| formula | space group | functional | result |
|---|---|---|---|
| Sr5Mg4Zn | P4/mmm | r²SCAN | bare Drude plasma energy 4.24 eV; lowest plasmon frequency 8.86 eV; Q_LSP (−ε′/ε″) at 633 nm 0.45; total solar absorptance of an opaque surface 34 %; visible light transmittance of a 10 nm film 38 %; spectral width of the indefinite-permittivity range 0.00 eV |
| tetragonal Au4CuSr2Ge3 | P-4m2 | r²SCAN | bare Drude plasma energy 4.51 eV; lowest of the three principal unscreened plasma energies 3.63 eV; lowest plasmon frequency 12.50 eV; total solar absorptance of an opaque surface 41 %; visible light transmittance of a 10 nm film 24 %; spectral width of the indefinite-permittivity range 0.00 eV |
| tetragonal BiIn2Pt9 | P4/mmm | r²SCAN | bare Drude plasma energy 2.43 eV; lowest of the three principal unscreened plasma energies 2.17 eV; lowest plasmon frequency 21.93 eV; Q_LSP (−ε′/ε″) at 633 nm 0.02; total solar absorptance of an opaque surface 38 %; visible light transmittance of a 10 nm film 13 % |
| tetragonal In2Au4Ba | I4/mmm | r²SCAN | bare Drude plasma energy 4.88 eV; lowest of the three principal unscreened plasma energies 4.66 eV; lowest plasmon frequency 9.41 eV; Q_LSP (−ε′/ε″) at 633 nm 0.69; total solar absorptance of an opaque surface 31 %; visible light transmittance of a 10 nm film 24 % |
| Zr2Ru5B2P | P4/mbm | r²SCAN | bare Drude plasma energy 3.04 eV; lowest of the three principal unscreened plasma energies 2.00 eV; lowest plasmon frequency 22.77 eV; total solar absorptance of an opaque surface 49 %; visible light transmittance of a 10 nm film 17 %; spectral width of the indefinite-permittivity range 0.00 eV |
| tetragonal PtIrNi2 | P4/mmm | r²SCAN | bare Drude plasma energy 4.27 eV; lowest of the three principal unscreened plasma energies 2.73 eV; lowest plasmon frequency 23.13 eV; Q_LSP (−ε′/ε″) at 633 nm 0.83; total solar absorptance of an opaque surface 23 %; visible light transmittance of a 10 nm film 14 % |
| tetragonal Ga2RhTa | P4/mmm | r²SCAN | bare Drude plasma energy 5.04 eV; lowest plasmon frequency 19.05 eV; Q_LSP (−ε′/ε″) at 633 nm 0.07; total solar absorptance of an opaque surface 41 %; visible light transmittance of a 10 nm film 22 %; spectral width of the indefinite-permittivity range 0.00 eV |
| orthorhombic GaAg2BaS4 | I222 | r²SCAN | bare Drude plasma energy 1.96 eV; lowest of the three principal unscreened plasma energies 1.75 eV; lowest plasmon frequency 14.16 eV; total solar absorptance of an opaque surface 79 %; visible light transmittance of a 10 nm film 83 %; spectral width of the indefinite-permittivity range 0.00 eV |
| cubic Rh5PtTe8 | F-43m | r²SCAN | bare Drude plasma energy 2.31 eV; lowest plasmon frequency 17.85 eV; total solar absorptance of an opaque surface 48 %; visible light transmittance of a 10 nm film 26 %; mean interband ε″ (800–2500 nm) 28 |
| orthorhombic Y2LaTe3 | Immm | r²SCAN+rVV10 | bare Drude plasma energy 4.63 eV; lowest of the three principal unscreened plasma energies 3.82 eV; lowest plasmon frequency 15.31 eV; Q_LSP (−ε′/ε″) at 633 nm 0.42; total solar absorptance of an opaque surface 47 %; visible light transmittance of a 10 nm film 73 % |
| rhombohedral Zn4Pd3 | R-3m | r²SCAN | bare Drude plasma energy 6.77 eV; lowest of the three principal unscreened plasma energies 6.59 eV; lowest plasmon frequency 11.55 eV; Q_LSP (−ε′/ε″) at 633 nm 1.1; total solar absorptance of an opaque surface 25 %; visible light transmittance of a 10 nm film 39 % |
| orthorhombic In4Hf3Mg | Pmna | r²SCAN | bare Drude plasma energy 2.46 eV; lowest of the three principal unscreened plasma energies 2.24 eV; lowest plasmon frequency 13.25 eV; total solar absorptance of an opaque surface 42 %; visible light transmittance of a 10 nm film 20 %; spectral width of the indefinite-permittivity range 0.00 eV |
| triclinic Al2Ag5 | P-1 | r²SCAN | bare Drude plasma energy 7.62 eV; lowest of the three principal unscreened plasma energies 7.42 eV; Q_LSP (−ε′/ε″) at 633 nm 0.88; total solar absorptance of an opaque surface 23 %; visible light transmittance of a 10 nm film 29 %; spectral width of the indefinite-permittivity range 0.00 eV |
| hexagonal RhLi | P-6m2 | r²SCAN | bare Drude plasma energy 6.97 eV; lowest of the three principal unscreened plasma energies 0.52 eV; lowest plasmon frequency 8.37 eV; Q_LSP (−ε′/ε″) at 633 nm 0.59; total solar absorptance of an opaque surface 33 % |
| tetragonal AuTiSc2O | P4/mmm | r²SCAN | bare Drude plasma energy 2.32 eV; lowest of the three principal unscreened plasma energies 1.98 eV; lowest plasmon frequency 8.86 eV; total solar absorptance of an opaque surface 48 %; visible light transmittance of a 10 nm film 25 %; spectral width of the indefinite-permittivity range 0.00 eV |
| orthorhombic AlScB4 | Pbam | r²SCAN | bare Drude plasma energy 4.09 eV; lowest of the three principal unscreened plasma energies 3.04 eV; lowest plasmon frequency 20.34 eV; total solar absorptance of an opaque surface 46 %; visible light transmittance of a 10 nm film 38 %; spectral width of the indefinite-permittivity range 0.00 eV |
| cubic SnAgCa2 | Fm-3m | r²SCAN | bare Drude plasma energy 4.08 eV; lowest plasmon frequency 11.11 eV; interband transition threshold 0.47 eV; Q_LSP (−ε′/ε″) at 633 nm 0.05; total solar absorptance of an opaque surface 47 %; visible light transmittance of a 10 nm film 31 % |
| tetragonal CuBa2O4 | I4/mmm | r²SCAN | bare Drude plasma energy 3.08 eV; lowest of the three principal unscreened plasma energies 0.77 eV; lowest plasmon frequency 3.20 eV; photon-energy span of the clear window above the plasmon 2.82 eV; total solar absorptance of an opaque surface 58 %; visible light transmittance of a 10 nm film 55 % |
| tetragonal Ni12Ti3Sb | P4/mmm | r²SCAN | bare Drude plasma energy 1.78 eV; lowest of the three principal unscreened plasma energies 0.89 eV; lowest plasmon frequency 15.04 eV; Q_LSP (−ε′/ε″) at 633 nm 0.10; total solar absorptance of an opaque surface 37 %; visible light transmittance of a 10 nm film 12 % |
| tetragonal Sn3ZnRh4Ca2 | P-4m2 | r²SCAN | bare Drude plasma energy 3.90 eV; lowest of the three principal unscreened plasma energies 3.45 eV; lowest plasmon frequency 12.46 eV; Q_LSP (−ε′/ε″) at 633 nm 0.41; total solar absorptance of an opaque surface 38 %; visible light transmittance of a 10 nm film 31 % |
| YCu5Ga2 | Immm | r²SCAN | bare Drude plasma energy 5.88 eV; lowest of the three principal unscreened plasma energies 5.52 eV; lowest plasmon frequency 13.73 eV; Q_LSP (−ε′/ε″) at 633 nm 1.7; total solar absorptance of an opaque surface 27 %; visible light transmittance of a 10 nm film 43 % |
| tetragonal Al2ZrMg | P4/mmm | r²SCAN | bare Drude plasma energy 5.05 eV; lowest of the three principal unscreened plasma energies 4.90 eV; lowest plasmon frequency 15.16 eV; total solar absorptance of an opaque surface 45 %; visible light transmittance of a 10 nm film 20 %; spectral width of the indefinite-permittivity range 0.00 eV |
| Zr4CSe5 | C2/m | r²SCAN | bare Drude plasma energy 2.69 eV; lowest of the three principal unscreened plasma energies 1.56 eV; lowest plasmon frequency 0.94 eV; photon-energy span of the clear window above the plasmon 0.00 eV; total solar absorptance of an opaque surface 62 %; visible light transmittance of a 10 nm film 32 % |
| orthorhombic Ga2NiEr | Cmcm | r²SCAN | bare Drude plasma energy 4.08 eV; lowest of the three principal unscreened plasma energies 3.31 eV; lowest plasmon frequency 14.66 eV; Q_LSP (−ε′/ε″) at 633 nm 0.16; total solar absorptance of an opaque surface 44 %; visible light transmittance of a 10 nm film 25 % |